{"formula": "As1 Cu3 Se4", "sg": "No. 215", "case": "at 1 GPa", "xc": "r²SCAN", "lowest optical phonon frequency at Γ (imaginary shown as negative) [cm⁻¹]": 60.94}
{"formula": "Bi6 I12 Pb1 Pt1", "sg": "No. 148", "xc": "r2SCAN+rVV10", "distance to the convex hull [meV atom⁻¹]": 0.0, "cohesive energy [eV/atom]": 2.59, "ρ_calc [g/cm3]": 6.53, "energy of formation including the spin-orbit interaction [eV/atom]": -0.430}
{"formula": "Co3 K2 Se4", "sg": "No. 69", "xc": "r²SCAN", "distance to the convex hull [meV atom⁻¹]": 72, "cohesive energy [eV/atom]": 3.54, "ρ_calc [g/cm3]": 4.57}
{"formula": "matlockite-type PbIF", "xc": "r2SCAN+rVV10", "Pugh ratio (K/G)": 1.87, "longitudinal wave velocity [km/s]": 2.51, "speed of sound (transverse waves) [km/s]": 1.40, "average sound speed v_avg [km/s]": 1.56, "characteristic Debye temperature Θ [K]": 156, "κL,min [W/m·K]": 0.33}
{"formula": "Ga3 Mg7", "sg": "No. 12", "xc": "r²SCAN", "remark": "metallic, and in good metals electrons carry most of the heat", "Pugh ratio (K/G)": 2.38, "longitudinal wave velocity [km/s]": 4.83, "speed of sound (transverse waves) [km/s]": 2.51, "average sound speed v_avg [km/s]": 2.80, "characteristic Debye temperature Θ [K]": 308, "κL,min [W/m·K]": 0.74}
{"formula": "diamond cubic Si", "sg": "No. 227", "xc": "r²SCAN", "average linear thermal expansion coefficient at 300 K [10⁻⁶/K]": 2.9, "linear thermal expansivity α averaged over the range 300–1000 K [10⁻⁶/K]": 3.9, "mean linear CTE at 300 K (full QHA) [10⁻⁶/K]": 2.9, "average Gruneisen parameter at 300 K": 0.50, "thermal pressure slope αV·KT at 300 K [MPa/K]": 0.82, "zero-point volume expansion [% of volume]": 0.48, "experiment": "linear thermal expansion coefficient = 2.5 10⁻⁶/K (diamond cubic, 298 K), Grüneisen parameter = 0.44 (diamond)"}
{"formula": "Ru1 Ti4", "sg": "No. 166", "xc": "r²SCAN", "modulus of elasticity in shear [GPa]": 71.9, "elastic modulus [GPa]": 186, "Poisson ratio (ν)": 0.29, "ρ_calc [g/cm3]": 6.10, "K [GPa]": 147, "universal elastic anisotropy index": 0.05}
{"formula": "rock salt CaO", "sg": "No. 225", "xc": "r²SCAN", "temperature coefficient of the band gap at 300 K [meV/K]": -0.26, "energy gap shift due to zero-point motion [meV]": -373, "ΔEg at 300 K relative to the static-lattice gap [meV]": -398, "band gap shift ΔEg at 300 K relative to 0 K [meV]": -25, "⟨ε∞⟩": 3.50, "experiment": "electronic permittivity = 3.33 (rocksalt)"}
{"formula": "H6 Pd1 Ra2", "sg": "No. 64", "xc": "r²SCAN", "computed band gap [eV]": 2.1}
{"formula": "C16H14N2NiO5", "sg": "No. 2", "xc": "r2SCAN+rVV10", "2p orbital population per N atom (occupied states)": 3.3, "normalized first moment of the occupied N 2p projected density of states about the VBM [eV]": -5.06, "1s orbital population per H atom (occupied states)": 0.6, "normalized first moment of the occupied H 1s projected density of states about the VBM [eV]": -6.21, "3d orbital population per Ni atom (occupied states)": 8.3, "normalized first moment of the occupied Ni 3d projected density of states about the VBM [eV]": -1.45}
{"formula": "Ir3Co", "sg": "Pm-3m", "xc": "DFT-LDA", "lowest optical phonon frequency at Γ (imaginary shown as negative) [cm⁻¹]": 116.3}
{"formula": "TbTe(100)/Pd(100) stack", "xc": "r2SCAN+rVV10", "separation work [J m⁻²]": 3.05, "shortest interatomic distance across the interface [Å]": 2.52, "Φ(TbTe) − Φ(Pd) [eV]": -1.89}
{"formula": "W2RuIr", "sg": "Pmma", "xc": "r²SCAN", "Im ε_inter at ħω = 0.5 eV": 42, "Im ε_inter at ħω = 0.75 eV": 19, "Im ε_inter at ħω = 1 eV": 13, "Im ε_inter at ħω = 1.25 eV": 21, "Im ε_inter at ħω = 1.5 eV": 33, "Im ε_inter at ħω = 2 eV": 27}
{"formula": "Hf1 O8 Zr3", "sg": "No. 2", "case": "at 600 K", "xc": "r²SCAN", "phononic part of the thermal conductivity [W/m·K]": 4.5, "isotopically pure lattice thermal conductivity [W/m·K]": 4.5, "lattice contribution to the thermal conductivity with 100 nm grains [W/m·K]": 3.7, "lattice thermal diffusivity [mm²/s]": 1.4, "isochoric heat capacity per unit volume [MJ/(m³ K)]": 3.26, "Cv-weighted anharmonic phonon linewidth as % of frequency": 3.6}
{"formula": "HfS2 on ZrS2", "xc": "r2SCAN+rVV10", "interlayer binding energy [meV/Å^2]": 13.67, "van der Waals gap [Å]": 3.305, "interfacial dipole shift [eV]": -0.023}
{"formula": "Co3 Ga4 Mg2", "sg": "No. 69", "xc": "r²SCAN", "atomic volume [Å³/atom]": 15}